Calculated properties

According to r2SCAN, Gd3CoGe2 (Pnma) has a formation energy relative to the convex hull of 9 meV atom⁻¹, a crystal binding energy relative to isolated atoms of 4.83 eV/atom, a DOS(EF) of 0.40 per eV per atom, a band value of the electronic specific heat coefficient of 5.70 mJ/(mol K²) and a density of 8.16 g cm⁻³.
According to r2SCAN, tetragonal ruthenium aluminum germanide (Ru5Al4Ge) (P4/mmm, #123) has a formation energy relative to the convex hull of 21 meV atom⁻¹, a crystal binding energy relative to isolated atoms of 5.60 eV/atom, a DOS(EF) of 0.68 per eV per atom, a band value of the electronic specific heat coefficient of 16.0 mJ/(mol K²) and a density of 8.57 g cm⁻³.
According to r2SCAN, tetragonal hafnium nickel silicide (HfNi9Si2) (P4/mmm, #123) has a formation energy relative to the convex hull of 23 meV atom⁻¹, a crystal binding energy relative to isolated atoms of 5.23 eV/atom, a DOS(EF) of 0.39 per eV per atom, a band value of the electronic specific heat coefficient of 10.9 mJ/(mol K²), a density of 9.49 g cm⁻³ and a formation energy per atom including spin-orbit coupling of -0.436 eV/atom.
At the r2SCAN level, Cr2TiSe4 (Cm) shows a formation energy relative to the convex hull of 17 meV atom⁻¹, a crystal binding energy relative to isolated atoms of 4.10 eV/atom, a DOS(EF) of 0.25 per eV per atom, a band value of the electronic specific heat coefficient of 4.06 mJ/(mol K²) and a density of 5.46 g cm⁻³.
At the r2SCAN level, monoclinic Ag3As2Se4 (C2/c, #15) shows a formation energy relative to the convex hull of 99 meV atom⁻¹, a crystal binding energy relative to isolated atoms of 2.77 eV/atom, a DOS(EF) of 0.28 per eV per atom, a band value of the electronic specific heat coefficient of 5.85 mJ/(mol K²) and a density of 6.29 g cm⁻³.
According to r2SCAN, orthorhombic Y-Pd-Sn compound Y2PdSn (Amm2, #38) has a formation energy relative to the convex hull of 60 meV atom⁻¹, a crystal binding energy relative to isolated atoms of 4.76 eV/atom, a DOS(EF) of 0.48 per eV per atom, a band value of the electronic specific heat coefficient of 4.56 mJ/(mol K²), a density of 6.65 g cm⁻³ and a formation energy per atom including spin-orbit coupling of -0.861 eV/atom.
According to r2SCAN, Sr3Al4Ge2 (P-62m) has a formation energy relative to the convex hull of 94 meV atom⁻¹, a crystal binding energy relative to isolated atoms of 3.46 eV/atom, a DOS(EF) of 0.36 per eV per atom, a band value of the electronic specific heat coefficient of 7.56 mJ/(mol K²) and a density of 3.96 g cm⁻³.
At the r2SCAN level, tetragonal ordered Ta0.2Nb0.8Ir (P4/mmm, #123) shows a formation energy relative to the convex hull of 13 meV atom⁻¹, a crystal binding energy relative to isolated atoms of 7.53 eV/atom, a DOS(EF) of 0.75 per eV per atom, a band value of the electronic specific heat coefficient of 3.52 mJ/(mol K²), a density of 15.86 g cm⁻³ and a formation energy per atom including spin-orbit coupling of -0.599 eV/atom.
According to r2SCAN, orthorhombic Y-Au-In compound Y6AuIn5 (Cmmm, #65) has a formation energy relative to the convex hull of 43 meV atom⁻¹, a crystal binding energy relative to isolated atoms of 3.99 eV/atom, a DOS(EF) of 0.68 per eV per atom, a band value of the electronic specific heat coefficient of 19.2 mJ/(mol K²), a density of 6.94 g cm⁻³ and a formation energy per atom including spin-orbit coupling of -0.647 eV/atom.
According to r2SCAN, tetragonal Mo-Ga compound Mo2Ga5 (P4/mbm, #127) has a formation energy relative to the convex hull of 57 meV atom⁻¹, a crystal binding energy relative to isolated atoms of 3.76 eV/atom, a DOS(EF) of 0.47 per eV per atom, a band value of the electronic specific heat coefficient of 7.77 mJ/(mol K²) and a density of 8.09 g cm⁻³.
According to r2SCAN, tetragonal yttrium ruthenium fluoride (Y2RuF2) (I4/mmm, #139) has a formation energy relative to the convex hull of 70 meV atom⁻¹, a crystal binding energy relative to isolated atoms of 5.73 eV/atom, a DOS(EF) of 0.21 per eV per atom, a band value of the electronic specific heat coefficient of 2.45 mJ/(mol K²) and a density of 6.48 g cm⁻³.
According to r2SCAN, orthorhombic Y-Rh-In-Sn compound Y3Rh3InSn2 (Amm2, #38) has a formation energy relative to the convex hull of 6 meV atom⁻¹, a crystal binding energy relative to isolated atoms of 5.09 eV/atom, a DOS(EF) of 0.74 per eV per atom, a band value of the electronic specific heat coefficient of 15.66 mJ/(mol K²), a density of 8.14 g cm⁻³ and a formation energy per atom including spin-orbit coupling of -0.907 eV/atom.
According to r2SCAN, monoclinic Y-Ni-Ga compound Y2NiGa3 (Cm, #8) has a formation energy relative to the convex hull of 33 meV atom⁻¹, a crystal binding energy relative to isolated atoms of 4.27 eV/atom, a DOS(EF) of 0.39 per eV per atom, a band value of the electronic specific heat coefficient of 5.52 mJ/(mol K²) and a density of 6.48 g cm⁻³.
According to r2SCAN, SrCa2SbO6 (R-3) has a formation energy relative to the convex hull of 140 meV atom⁻¹, a crystal binding energy relative to isolated atoms of 5.00 eV/atom, a DOS(EF) of 0.61 per eV per atom, a band value of the electronic specific heat coefficient of 14.4 mJ/(mol K²), a density of 4.34 g cm⁻³ and a formation energy per atom including spin-orbit coupling of -2.440 eV/atom.
According to r2SCAN, orthorhombic nickel arsenide (Ni2As) (Cmc2_1, #36) has a formation energy relative to the convex hull of 10 meV atom⁻¹, a crystal binding energy relative to isolated atoms of 4.30 eV/atom, a DOS(EF) of 0.34 per eV per atom, a band value of the electronic specific heat coefficient of 2.37 mJ/(mol K²) and a density of 8.72 g cm⁻³.
According to r2SCAN, orthorhombic Ni4GeSb (Cmcm, #63) has a formation energy relative to the convex hull of 87 meV atom⁻¹, a crystal binding energy relative to isolated atoms of 4.33 eV/atom, a DOS(EF) of 0.61 per eV per atom, a band value of the electronic specific heat coefficient of 8.58 mJ/(mol K²), a density of 9.10 g cm⁻³ and a formation energy per atom including spin-orbit coupling of -0.159 eV/atom.
According to r²SCAN+U, monoclinic Mn3O2F4 (P2_1/c, #14) has a formation energy relative to the convex hull of 34 meV atom⁻¹, a DOS(EF) of 0.05 per eV per atom, a band value of the electronic specific heat coefficient of 0.99 mJ/(mol K²) and a density of 4.36 g cm⁻³.
According to r2SCAN, CuNi3Pd2Te8 (R3m) has a formation energy relative to the convex hull of 12 meV atom⁻¹, a crystal binding energy relative to isolated atoms of 3.40 eV/atom, a DOS(EF) of 0.56 per eV per atom, a band value of the electronic specific heat coefficient of 18.6 mJ/(mol K²), a density of 7.46 g cm⁻³ and a formation energy per atom including spin-orbit coupling of -0.237 eV/atom.
According to r2SCAN, rhombohedral iron nickel antimonide (Fe3NiSb12) (R-3, #148) has a formation energy relative to the convex hull of 25 meV atom⁻¹, a crystal binding energy relative to isolated atoms of 3.09 eV/atom, a DOS(EF) of 0.09 per eV per atom, a band value of the electronic specific heat coefficient of 3.4 mJ/(mol K²), a density of 7.33 g cm⁻³ and a formation energy per atom including spin-orbit coupling of -0.010 eV/atom.
At the r2SCAN level, Ni5ZnGa2 (Cmmm) shows a formation energy relative to the convex hull of 0.0 meV atom⁻¹, a crystal binding energy relative to isolated atoms of 4.12 eV/atom, a DOS(EF) of 0.27 per eV per atom, a band value of the electronic specific heat coefficient of 5.12 mJ/(mol K²) and a density of 9.09 g cm⁻³.
According to r2SCAN, Ca2Cu2Al (C2/c) has a formation energy relative to the convex hull of 8 meV atom⁻¹, a crystal binding energy relative to isolated atoms of 3.34 eV/atom, a DOS(EF) of 0.63 per eV per atom, a band value of the electronic specific heat coefficient of 7.40 mJ/(mol K²) and a density of 3.69 g cm⁻³.
According to r2SCAN, BaYPd2P2 (P-3m1) has a formation energy relative to the convex hull of 0.0 meV atom⁻¹, a crystal binding energy relative to isolated atoms of 4.78 eV/atom, a DOS(EF) of 0.22 per eV per atom, a band value of the electronic specific heat coefficient of 3.18 mJ/(mol K²) and a density of 6.45 g cm⁻³.
According to r2SCAN, MgZr2Pd3 (P4/mmm) has a formation energy relative to the convex hull of 54 meV atom⁻¹, a crystal binding energy relative to isolated atoms of 4.87 eV/atom, a DOS(EF) of 0.69 per eV per atom, a band value of the electronic specific heat coefficient of 9.78 mJ/(mol K²) and a density of 8.19 g cm⁻³.
According to r2SCAN, Hf2PtCu3 (P4mm) has a formation energy relative to the convex hull of 68 meV atom⁻¹, a crystal binding energy relative to isolated atoms of 5.47 eV/atom, a DOS(EF) of 0.31 per eV per atom, a band value of the electronic specific heat coefficient of 4.38 mJ/(mol K²), a density of 13.24 g cm⁻³ and a formation energy per atom including spin-orbit coupling of -0.451 eV/atom.